Computed values

AMSET without the carriers' screening of phonons (r2SCAN's bands fitted to HSE06's, with spin-orbit coupling) gives BaTlBi in #156 (temperature: 300, bands: hse06, carriers: holes, doping: 19) a Seebeck coefficient calculated with AMSET at 300 K and a hole concentration of 10¹⁹ cm⁻³ of 233 μV/K.